Computed values

## BaGaSbS4 [P21/m]
r2SCAN and r2SCAN+rVV10 results
static k value: 16.3

## NiAg<sub>2</sub>F<sub>4</sub> [Pbam]
r2SCAN+U and HSE06 results
static k value: 8.4

## ZnGeO<sub>3</sub> [Amm2], ε_[010] = +0.8%, uniaxial
PBEsol results
static k value: 7.1

## ScCsS<sub>2</sub>O<sub>8</sub> [P-3m1], at the lattice parameters of RbScS<sub>2</sub>O<sub>8</sub>
PBEsol results
static k value: 7.0